Calculated properties

[r2SCAN+U] MgGaCrO4 (P4122, no. 91): electron density of states mass = 0.61 m_e, effective density of conduction states at 300 K = 1.2e+19 per cm³, distance to the next conduction band of its spin = 0.05 eV, hole mass = 14 m_e, hole density of states mass = 22 m_e, effective density of valence states at 300 K = 2.6e+21 per cm³
[r2SCAN] MgCrO4 (C2/m, no. 12): rms displacement along one axis at 0 K (Mg) = 0.052 Å, rms displacement along one axis at 0 K (Cr) = 0.039 Å, rms displacement along one axis at 0 K (O) = 0.066 Å
[r2SCAN+rVV10 with HSE06 band edges] BaGaAlTe4 (P4/nbm, no. 125), H interstitial, in the growth that favours it most: formation energy with Fermi level in mid gap = 1.71 eV
[r2SCAN] Y4ZrIr5 (P4/mmm, no. 123): field gradient Vzz (Zr) = 1.08 ×10²¹ V/m², field gradient's asymmetry (Zr) = 0.00, quadrupole coupling size (Zr) = 4.58 MHz, highest NQR line (Zr) = 1.37 MHz
[HSE06] MgZrN2 (I41/amd), (100) surface, ending in MgZrN2 over MgZrN2, from the bulk band edges: surface electron affinity = 3.0 eV
[EAM (force field)] Fe4PdNi7 (Cmmm, no. 65): shear modulus (Hill average) = 52.50 GPa, Young's modulus (Hill average) = 140.6 GPa, highest zone-centre vibration of the computed cell = 297.1 cm⁻¹, energy of mixing from Fe5Ni7 and Pd5Ni7 in the Cmmm structure = 1.646 meV/atom, Poisson's ratio (Hill average) = 0.339, longitudinal speed of sound in a polycrystal = 4.923 km/s
[PET-OMAD-S+D3(BJ) (machine-learned potential)] H4SnP2F2 (C2/m, no. 12), -1% biaxial strain in the (001) plane: lowest optical phonon at the zone centre (negative if imaginary) = 51.84 cm⁻¹
[r2SCAN+rVV10] Fr2CuO2 (I4/mmm, no. 139): states at the Fermi level = 0.66 per eV per atom
[r2SCAN with HSE06 band edges] MgAl2SiN4 (I-42m, no. 121), Si on the Al site, in the growth that favours it most: formation energy with Fermi level in mid gap = -0.73 eV
[RPA@r2SCAN] TiN (P63/mmc, no. 194), started as P63/mmc: energy of formation = -1.6 eV per atom [experiment: TiN (face-centred cubic, Fm-3m): formation enthalpy = -80.5 kcal/mol]
[r2SCAN] Ba2Ta11Nb4O32 (R-3), random alloy: mixing energy = -3.6 meV/atom, interaction parameter = -0.060 eV per shared site, net spin moment = 0.02 μB/atom, density = 8.33 g/cm³, volume above Vegard's law = 0.3 %
[PBEsol] HfTa2WSi2 (Fmm2, no. 42): elastic Debye temperature = 380.7 K
[r2SCAN] MnPaPu2O8 (P-1, no. 2): effective density of valence states at 300 K = 9.3e+19 per cm³, distance to the next valence band of its spin = 0.05 eV, distance to the valence top of the other spin = 1.37 eV
[r2SCAN] eitelite Na2Mg(CO3)2: electron Frohlich coupling = 4.87, electron polaron binding = 304 meV, electron polaron mass = 4.4 m_e, hole Frohlich coupling = 14.9, mean longitudinal polar phonon = 59 meV
[r2SCAN] YMn2B6 (Immm, no. 71): net moment = 0.0 μB per atom
[rMS-RPBEl] SrMg2Au2In2 (R-3m, no. 166): energy of formation = -0.5 eV per atom
[r2SCAN] LiAgPdF6 (P-31c, no. 163): field gradient Vzz (Li) = -0.015 ×10²¹ V/m², field gradient's asymmetry (Li) = 0.00, quadrupole coupling size (Li) = 0.015 MHz, highest NQR line (Li) = 0.007 MHz, field gradient Vzz (Ag) = -3.09 ×10²¹ V/m², field gradient's asymmetry (Ag) = 0.00
[r2SCAN+U] CsFeBP2O8(OH) (P21/c, no. 14): energy above hull = 0.0 meV/atom, density = 3.46 g/cm³
[r2SCAN] ScCoRhGa (F-43m, no. 216): states at the Fermi level = 0.25 per eV per atom
[r2SCAN+rVV10] BiAlSCl4 (I-4): mean Bader charge (Bi) = 1.49 e, mean Bader charge (Al) = 2.46 e, mean Bader charge (S) = -0.77 e, mean Bader charge (Cl) = -0.79 e
[HSE06] NiIn2 (Fddd, no. 70), (010)-oriented surface, 7.0 Å film: density of states within about 0.2 eV of the Fermi level = 0.414 states/eV per atom
[r2SCAN] MgSb2O6 (P42/mnm, no. 136), (110)-oriented surface, terminated by 3 O over Mg2Sb4O6: surface energy = 1.4 J/m²
[r2SCAN] ZrPd3 (P63/mmc): bulk modulus = 185 GPa
[phonons at Γ and the response to a field (r2SCAN+rVV10)] Tl2SiTe3 (Pnma, no. 62), temperature: 600, bands: hse06, carriers: electrons, doping: 19: static permittivity, as AMSET was given it = 23.0, polar phonon's effective energy = 11 meV